Crystal	Symmetry	Theory	Unit cell volume [Å³]	Number of formula units Z
calcium nitride (Ca₃N₂)	Ia-3	r²SCAN+rVV10	1470	16
Ge3WN6	Cm	r²SCAN	217.0	2